DFT results

- BaAl2Sn2 (space group Pnma): DFT-r2SCAN avg. Bader vol. (Ba) 29.8 Å^3, avg. Bader vol. (Al) 14.8 Å^3, avg. Bader vol. (Sn) 43.1 Å^3
- Ga2 S2 Te1 (space group Cc, #9), S-on-Ga antisite defect (S_Ga), Wyckoff site 4a, x = 0, y = 0.07, z = 0: r2SCAN+rVV10 with HSE06 band edges zero-phonon line for electron capture in charge state 0 1.47 eV, reorganisation energy λ for electron capture by a centre of charge 0 0.48 eV, ⟨ħω⟩ (e⁻ capture, initial q = 0) 21 meV, lower limit of the Huang-Rhys parameter for electron capture at q = 0 23.3, classical ΔE_b for nonradiative electron capture at charge 0 0.51 eV, emission peak energy for radiative electron capture in charge state 0 0.99 eV
- YBr3 (space group R-3): r2SCAN+rVV10 Pugh's ratio B/G 1.87, v_l 2.32 km s⁻¹, v_t 1.30 km s⁻¹, average sound velocity 1.44 km s⁻¹, Debye temperature T_D 132 K, lower limit of lattice thermal conductivity 0.26 W/mK
- α-molybdenum disilicide (space group I4/mmm, #139), Ga as a dilute alloying solute: DFT-r2SCAN (remark: it replaces Si) dissolution enthalpy under solute-saturated conditions 0.11 eV, change in volume on solute incorporation 2.4 Å³ per solute atom
- WMo2Se6 (space group P-6m2), +1.5% biaxial strain in the (0001) plane: rev-vdW-DF2 mean atomic volume 21.7 Å³ per atom
- Ge1 Ir2 O5 (space group Pmc2_1, #26): DFT-r2SCAN density ρ 9.60 g/cm³, energy above the convex hull of competing phases 281 meV per atom, crystal binding energy relative to isolated atoms 4.98 eV per atom, density of states at the Fermi energy 0.27 per eV per atom
- La1 Rh5 Sn2 (space group Immm, #71): DFT-r2SCAN formation energy from the elements -0.43 eV per atom
- Fe1 V5 (space group Cmmm, #65): DFT-r2SCAN D(E_F) 0.90 per eV per atom